First-principles data

| crystal | space group | method | remark | result |
|---|---|---|---|---|
| Zr$_2$AuZn | P4/mmm, tetragonal | r²SCAN | metallic, and in good metals electrons carry most of the heat | bulk-to-shear modulus ratio 3.56; longitudinal wave speed c$_L$ 4.14 km/s; shear wave velocity 1.87 km/s; mean sound velocity v$_m$ 2.11 km/s; Debye characteristic temperature 236 K; κ$_L$,min 0.62 W m⁻¹ K⁻¹ |
| LaIn$_3$S$_6$ | P2$_1$/m, monoclinic | perturbation theory (r²SCAN) | - | AMSET input high-frequency relative permittivity 7.6 |
| SrScO(BO$_3$) | Pnma, orthorhombic | r²SCAN | - | shear modulus of elasticity 46.0 GPa; modulus of elasticity 123 GPa; Poisson's ratio ν 0.33; theoretical density 3.93 g/cm³; bulk modulus B 118 GPa; universal elastic anisotropy (A$_U$) 2.0 |
| LaMg$_2$In | P4/mmm, tetragonal | r²SCAN | - | reflectance at 450 nm 55 %; reflectance at 550 nm 65 %; reflectance at 633 nm 65 %; reflectance at 650 nm 64 % |